DFT results

## Cu3Pt3Te8 [R-3m]
r2SCAN+rVV10 results
Drude plasma energy ħΩ_p: 2.78 eV
RMS Fermi velocity: 3.68 ×10⁵ m/s
ρ·λ: 25.6 ×10⁻¹⁶ Ω m²
minimum unscreened plasma frequency: 2.48 eV
maximum plasma energy ħω_p: 2.92 eV
figure of merit ρλ along the optimal transport axis: 23.9 ×10⁻¹⁶ Ω m²

## AlICl6 [P21], magnesium substituting for aluminum
r2SCAN+rVV10 with HSE06 band edges results
(0/−) CTL above the VBM: 1.59 eV
(0/−) CTL below the CBM: 1.83 eV

## SrSn4Te5 [Immm], (011) surface, a half-occupied layer of Te termination above Sn, Te, Sn, Te and Sr, from the bulk band edges
HSE06 results
surface ionization energy: 4.57 eV

## CuBeGaSe3 [Cm]
r²SCAN results
electron effective mass m*: 0.18 mₑ

## La2IrCu [P21/m]
r²SCAN results
Cu 3d orbital occupancy per atom: 9.7
occupied Cu 3d band center relative to the Fermi level: -3.22 eV

## BiCdBr [Cm]
r2SCAN+rVV10 results
in-plane conduction-band effective mass: 0.19 mₑ
electron DOS mass mde: 0.34 mₑ
conduction band effective density of states Nc at 300 K: 5e+18 per cm³
energy distance from the lowest conduction band to the next: 1.55 eV
effective hole mass: 0.57 mₑ
in-plane hole effective mass m*h,∥: 0.45 mₑ

## SbAsTe3 [C2/m]
HSE06+SOC results
intrinsic thermopower along the most conductive direction at 300 K: -220 μV K⁻¹
intrinsic thermopower along the most conductive direction at 600 K: -231 μV K⁻¹
intrinsic thermopower along the most conductive direction at 900 K: -194 μV K⁻¹
intrinsic Seebeck coefficient along the second most conductive axis at 300 K: 552 μV K⁻¹
intrinsic Seebeck coefficient along the second most conductive axis at 600 K: 104 μV K⁻¹
intrinsic Seebeck coefficient along the second most conductive axis at 900 K: -50 μV K⁻¹

## TaIrCu [Imm2]
r²SCAN results
remark: without LO-TO splitting
maximum zone-center phonon frequency (no LO-TO splitting): 225 cm-1

## YIn3Te4 [R-3m], neutral native indium interstitial, relative to the pure elements, supercell of 32 atoms
SevenNet-0 (machine-learned potential) results
formation energy E_f: 0.56 eV

## RbF2 [I4/mmm]
r²SCAN results
energy above the convex hull: 0.0 meV per atom
atomization energy per atom: 2.87 eV/atom
mass density: 3.55 g/cm³

## diamond cubic Si [Fd-3m], holes
HSE06+SOC results
thermopower S with 1e+18 carriers/cm³ at 600 K: 602 μV K⁻¹
thermopower S with 1e+19 carriers/cm³ at 600 K: 404 μV K⁻¹
thermopower S with 1e+20 carriers/cm³ at 600 K: 214 μV K⁻¹
thermopower S with 1e+21 carriers/cm³ at 600 K: 69 μV K⁻¹

## AlBH4 [F-43m]
r2SCAN+rVV10 results
mass density: 1.04 g/cm³
E_hull (compound itself excluded from the hull): 351 meV per atom
atomization energy per atom: 2.98 eV/atom

## PtRh3Se8 [C2/m]
r2SCAN+rVV10 results
worst-axis resistivity scaling figure of merit ρ0 × λ: 24.0 ×10⁻¹⁶ Ω m²

## YbRh3C [Pm-3m]
r²SCAN results
DOS(EF): 1.44 per eV per atom

## crystalline OsZn/a-Al2O3
r²SCAN results
remark: a learned potential made the glass
separated-electrode WF: 4.870 eV
unrelaxed work of adhesion: 1.280 J m⁻²

## NaLi2AcBi2 [P-3m1]
r2SCAN+rVV10 results
electron DOS mass mde: 1.3 mₑ
conduction band effective density of states Nc at 300 K: 3.9e+19 per cm³
energy distance from the lowest conduction band to the next: 1.21 eV
effective hole mass: 0.30 mₑ
hole DOS effective mass: 0.52 mₑ
300 K effective density of valence-band states NV: 9.5e+18 per cm³

## Nb14InSn [Cmmm]
r²SCAN results
density of states at the Fermi level with spin-orbit coupling: 1.04 per eV per atom

## FeC6Sn2N6 [P-3], two-dimensional crystal, 1-layer slab
r2SCAN+D3(BJ) results
remark: doubtful: the result may have an error that comes from the set-up or the analysis
electron effective mass m*: 3.52 mₑ

## Mg2ZrAu [P-3m1]
r²SCAN results
formation energy from the elements: -0.27 eV/atom

## In7AlAs8 [Amm2]
vdW-DF3-opt1 results
remark: doubtful: it includes the strain energy of another functional's geometry
formation energy from the elements: -0.22 eV/atom

## Ca2Rh4GaGe3 [P-4m2]
r²SCAN results
real part of the dielectric function at 633 nm: -7.2
imaginary dielectric function ε2(633 nm): 15

## Ca2MgAsSb [Cmc21], at 2 GPa
GGA-PBEsol results
remark: doubtful
orientationally averaged electronic relative permittivity εr,∞: 10.31
isotropically averaged refractive index n(λ → ∞): 3.211

## Y2Fe2Ir3B4 [Fmmm]
r²SCAN results
C44: 91.6 GPa
C55: 111 GPa
C66: 58.4 GPa

## Nb2Cr3Ga [R-3m]
r²SCAN results
rigidity modulus: 96.2 GPa
Young modulus: 252 GPa
Poisson's ratio: 0.31
mass density: 8.13 g/cm³
bulk modulus under hydrostatic loading: 221 GPa
A^U: 0.25